Simulation summary

Imma Zn2SnO4(101) [spinel (111)] on P63/mmc K3Bi(0001) by r2SCAN+rVV10 with HSE06 band edges → valence-band edge of Zn2SnO4 above that of K3Bi -2.70 eV
CuGa5 [Cmmm] by r2SCAN meta-GGA → bandwidth of hyperbolic dispersion 0.00 eV, interband ε2 averaged over 800–2500 nm 66
KInP2S7 [C2] by r2SCAN meta-GGA → mh* along b 1.1 mₑ, hole effective mass at 14° from the normal to the bc plane 2.0 mₑ, effective mass of holes at 14° to the c-axis 9.7 mₑ
SrNi12B6 [R-3m] by r2SCAN meta-GGA → absorption cross section per unit volume of a small sphere in water from 400 to 700 nm 20 μm²/μm³, absorption cross section per unit volume of a small sphere in water from 700 to 1350 nm 5.3 μm²/μm³
TlHgCl3 [Pnma], (010) surface, 8.6 Å film by DFT (PBEsol) → average distance from each atom to its closest neighbor 2.560 angstrom, film thickness measured between the outermost atomic centers 7.804 angstrom, shortest interatomic distance d_min 2.328 angstrom
TaCu3Po4 [P-43m], (211) surface by r2SCAN meta-GGA → γ_surf 0.42 J m⁻²
alpha-tin, +2.25% shear, axes [110] and [001] by optB88-vdW → mean density of states in a window of roughly ±0.2 eV centred on EF 0.089 states/eV per atom, strain energy Es 1.340 meV per atom, shear stress component 0.523 GPa
K2AgOBr [P4/mmm] by MACE-MPA-0 (machine-learned potential) → softest optical mode frequency at q = 0 (negative if unstable) 50.14 cm^-1
ZnMoTeO6 [P21212], Mo antisite on the Te site, under the most favorable growth conditions for the defect by r2SCAN+rVV10 with HSE06 band edges (remark: further charges may be stable) → formation energy in the +2 charge state with the Fermi level at the valence band maximum -2.42 eV, formation energy in the 0 charge state with the Fermi level at the valence band maximum 2.29 eV, formation energy in the -1 charge state with the Fermi level at the valence band maximum 5.45 eV
TmP5 [P21/m] by r2SCAN meta-GGA (remark: 4f levels left out) → energy above hull (E_hull) 0.0 meV per atom, ρ 4.51 g cm⁻³
C8H8Cl2CoN4 [I4122] by HSE06 hybrid DFT → calculated band-gap energy 3.64 eV
NiPt [I41/amd] by r2SCAN meta-GGA → modulus of rigidity (G) 76.6 GPa, Young modulus 207 GPa, Poisson ratio 0.35, ρ 16 g cm⁻³, bulk modulus B 233 GPa, universal elastic anisotropy (AU) 0.84